1. W2Se3S in P-6m2, Se vacancy, site 2g at 0 0 0.19, in the growth that favours it most: r2SCAN+rVV10 with HSE06 band edges formation energy with Fermi level in mid gap 2.06 eV
2. Ba2WO3F4 in Cc, interstitial H, in the growth that favours it most: r2SCAN with HSE06 band edges formation energy with Fermi level in mid gap -0.19 eV
3. marcasite-type FeSe2 in Pnnm, Sb on Se's site, in the growth that favours it most: r2SCAN with HSE06 band edges formation energy with Fermi level in mid gap 1.65 eV
4. Mg2Cd2Te3Se in C2, #5, missing Mg atom (v_Mg), in the growth that favours it most: r2SCAN+rVV10 with HSE06 band edges (remark: further charges may be stable) formation energy with Fermi level in mid gap 1.60 eV
5. In2SnO5 in Cmcm, #63, missing Sn atom (v_Sn), in the growth that favours it most: r2SCAN with HSE06 band edges formation energy with Fermi level in mid gap 6.10 eV
6. B1 SrTe, missing Te atom (v_Te), in the growth that favours it most: r2SCAN+rVV10 with HSE06 band edges (remark: further charges may be stable) formation energy with Fermi level in mid gap -0.23 eV
7. Y3Au3Bi4 in I-43d, #220, Te-on-Bi substitution (Te_Bi), in the growth that favours it most: r2SCAN+rVV10 with HSE06 band edges formation energy with Fermi level in mid gap 0.73 eV
8. tetragonal CaWO4, F-on-O substitution (F_O), in the growth that favours it most: r2SCAN with HSE06 band edges (remark: further charges may be stable) formation energy with Fermi level in mid gap 0.41 eV
9. Bi4Ge3O12 in I-43d, #220, Ge interstitial (Ge_i), in the growth that favours it most: r2SCAN with HSE06 band edges formation energy with Fermi level in mid gap 2.96 eV
10. CsOH in Pnma, #62, H interstitial (H_i), in the growth that favours it most: r2SCAN with HSE06 band edges formation energy with Fermi level in mid gap 0.33 eV
11. Ba2GaGeN in P2_1/m, #11, missing Ge atom (v_Ge), in the growth that favours it most: r2SCAN+rVV10 with HSE06 band edges (remark: further charges may be stable) formation energy with Fermi level in mid gap 0.75 eV
12. Cu2ZnSiS4 in Pmn2_1, #31, Zn-on-Si antisite (Zn_Si), in the growth that favours it most: r2SCAN with HSE06 band edges formation energy with Fermi level in mid gap 0.69 eV
13. ZnGeAsP in Cc, #9, P-on-As antisite (P_As), in the growth that favours it most: r2SCAN with HSE06 band edges formation energy with Fermi level in mid gap 0.01 eV
14. Ga3O3(PO4) in R3m, #160, Zn-on-Ga substitution (Zn_Ga), in the growth that favours it most: r2SCAN with HSE06 band edges (remark: further charges may be stable) formation energy with Fermi level in mid gap 1.12 eV
15. Cu2HfTe3 in C2/m, interstitial Cu, in the growth that favours it most: r2SCAN with HSE06 band edges formation energy with Fermi level in mid gap 0.83 eV
16. RuP3 in P-1, #2, missing P atom (v_P), site 2i at 0.16 0.78 0.34, in the growth that favours it most: r2SCAN with HSE06 band edges (remark: further charges may be stable) formation energy with Fermi level in mid gap 3.19 eV
17. Cs2GeCl6 in Fm-3m, #225, missing Ge atom (v_Ge), in the growth that favours it most: r2SCAN+rVV10 with HSE06 band edges formation energy with Fermi level in mid gap 5.14 eV
18. Ga2GeTe in I-42d, #122, Ge interstitial (Ge_i), in the growth that favours it most: r2SCAN+rVV10 with HSE06 band edges (remark: further charges may be stable) formation energy with Fermi level in mid gap 3.01 eV
19. olivine-type Mg2SiS4, N-on-S substitution (N_S), site 4c at 0.07 0.25 0.74, in the growth that favours it most: r2SCAN with HSE06 band edges (remark: further charges may be stable) formation energy with Fermi level in mid gap 1.81 eV
20. loellingite FeAs2, C-on-As substitution (C_As), in the growth that favours it most: r2SCAN with HSE06 band edges (remark: further charges may be stable) formation energy with Fermi level in mid gap 3.38 eV
21. SrMgGe in Pnma, interstitial Ge, in the growth that favours it most: r2SCAN with HSE06 band edges formation energy with Fermi level in mid gap 2.33 eV
22. La3CuGeSe7 in P6_3, #173, Ge-on-La antisite (Ge_La), in the growth that favours it most: r2SCAN+rVV10 with HSE06 band edges (remark: further charges may be stable) formation energy with Fermi level in mid gap 0.73 eV
23. CaGeSiO5 in C2/c, Ge on Si's site, in the growth that favours it most: r2SCAN with HSE06 band edges formation energy with Fermi level in mid gap 0.23 eV
24. Bi12SnO20 in I23, #197, missing O atom (v_O), site 8c at 0.19 0.19 0.19, in the growth that favours it most: r2SCAN with HSE06 band edges (remark: further charges may be stable) formation energy with Fermi level in mid gap 0.36 eV
25. CuMg2GaS4 in I-42m, Li on Mg's site, in the growth that favours it most: r2SCAN with HSE06 band edges (remark: further charges may be stable) formation energy with Fermi level in mid gap 0.00 eV
26. clinopyroxene CaZnGe2O6 in C2/c, O vacancy, site 8f at 0.14 0.26 0.66, in the growth that favours it most: r2SCAN with HSE06 band edges (remark: further charges may be stable) formation energy with Fermi level in mid gap 0.20 eV
27. Na4PbO4 in P-1, #2, O interstitial (O_i), in the growth that favours it most: r2SCAN with HSE06 band edges formation energy with Fermi level in mid gap 1.89 eV
28. GeSb2Te4 in R3m, #160, Te-on-Sb antisite (Te_Sb), site 3a at 0 0 0.24, in the growth that favours it most: r2SCAN+rVV10 with HSE06 band edges (remark: further charges may be stable) formation energy with Fermi level in mid gap 0.78 eV
29. 3R-MoSeS in R3m, N on Se's site, in the growth that favours it most: r2SCAN+rVV10 with HSE06 band edges formation energy with Fermi level in mid gap 0.87 eV
30. Ag2SnTe2S in Cmc21, S vacancy, in the growth that favours it most: r2SCAN+rVV10 with HSE06 band edges (remark: further charges may be stable) formation energy with Fermi level in mid gap 1.09 eV
31. Cd4OS3 in Pmn21, O vacancy, in the growth that favours it most: r2SCAN with HSE06 band edges (remark: further charges may be stable) formation energy with Fermi level in mid gap 0.50 eV
32. Rb2S2 in P-62m, #189, H in an interstitial position (H_i), in the growth that favours it most: r2SCAN+rVV10 with HSE06 band edges formation energy with Fermi level in mid gap 0.94 eV